First-principles data

| Compound | Symmetry | Theory | Remark | Hole self-trapping energy [eV] |
|---|---|---|---|---|
| Al2SbP | I-42d | r2SCAN | no self-trapped carrier was found | 0.00 |